Calculated properties

Formula & Symmetry & Functional & Remark & Result & observed \\
\hline
KAs2Se4 & P-1, #2 & r2SCAN+rVV10 & - & energy above hull 0.0 meV/atom; cohesive energy 3.01 eV/atom; density 4.48 g/cm³ & - \\
CsNdHgSe3 & Cmcm, #63 & r2SCAN+rVV10 & 4f levels left out & energy above hull 0.0 meV/atom; density 6.15 g/cm³; formation energy with spin-orbit coupling -1.462 eV/atom & density 6.219 g/cm³ (orthorhombic, 153 K, calculated from X-ray cell) \\
Cs2Ag2MnBr6 & R-3m, #166 & r2SCAN+U+rVV10 & - & energy above hull 72 meV/atom; density 4.59 g/cm³ & - \\
PbCrO4 (lead chromate) & Pnma, #62 & r2SCAN & - & energy above hull 21 meV/atom; cohesive energy 4.69 eV/atom; density 6.09 g/cm³; formation energy with spin-orbit coupling -1.683 eV/atom & density 6.21 g/cm³ (orthorhombic); PbCrO4 (P21/c): cohesive energy 2519.2 kJ/mol (298 K), formation enthalpy -930.9 kJ/mol, or -1.608 eV/atom (298.15 K) \\